Calculations on ErZnGa intermetallic (space group #194) with DFT-r2SCAN yield a lightness in the CIE L*a*b* color space of 75, a CIELAB a* of 6, a b* of 11 and a CIE 1976 a,b chroma of 13.
Calculations on Pd$_5$Cu$_2$Al intermetallic (space group #55) with DFT-r2SCAN yield a lightness in the CIE L*a*b* color space of 81, a CIELAB a* of 1, a b* of 4 and a CIE 1976 a,b chroma of 4.
With DFT-r2SCAN, we obtain for the calcium palladium gold arsenide Ca$_2$Pd$_4$AuAs$_3$ (space group #115) a lightness in the CIE L*a*b* color space of 76, a CIELAB a* of 1, a b* of 9 and a CIE 1976 a,b chroma of 9.
With DFT-r2SCAN, we obtain for Ta$_2$Pd$_9$Ga intermetallic (space group #123) a lightness in the CIE L*a*b* color space of 83, a CIELAB a* of -2, a b* of 2 and a CIE 1976 a,b chroma of 3.
With r²SCAN+rVV10, we obtain for CuSe$_2$Te (space group #8) a lightness in the CIE L*a*b* color space of 71, a CIELAB a* of -1, a b* of 0.00 and a CIE 1976 a,b chroma of 1.
Calculations on MgCo2IrC (space group P4/mmm) with DFT-r2SCAN yield a lightness in the CIE L*a*b* color space of 79, a CIELAB a* of -1, a b* of 10 and a CIE 1976 a,b chroma of 10.
With DFT-r2SCAN, we obtain for VPd$_4$Pt$_4$ intermetallic (space group #139) a lightness in the CIE L*a*b* color space of 89, a CIELAB a* of 0.00, a b* of 3 and a CIE 1976 a,b chroma of 3.
With DFT-r2SCAN, we obtain for the yttrium palladium silver silicide YPdAgSi$_2$ (space group #119) a lightness in the CIE L*a*b* color space of 73, a CIELAB a* of 4, a b* of 5 and a CIE 1976 a,b chroma of 7.
Calculations on Ag2Au8Sb (space group P4/mmm) with DFT-r2SCAN yield a lightness in the CIE L*a*b* color space of 87, a CIELAB a* of -2, a b* of 9 and a CIE 1976 a,b chroma of 9.
Calculations on BaAg$_2$Ga$_2$ intermetallic (space group #139) with DFT-r2SCAN yield a lightness in the CIE L*a*b* color space of 82, a CIELAB a* of 1, a b* of 4 and a CIE 1976 a,b chroma of 4.
Calculations on Ta$_5$Nb$_6$Pt intermetallic (space group #71) with DFT-r2SCAN yield a lightness in the CIE L*a*b* color space of 82, a CIELAB a* of 0.00, a b* of 6 and a CIE 1976 a,b chroma of 6.
Calculations on Zr$_2$RhGa$_2$ intermetallic (space group #127) with DFT-r2SCAN yield a lightness in the CIE L*a*b* color space of 77, a CIELAB a* of -3, a b* of -1 and a CIE 1976 a,b chroma of 3.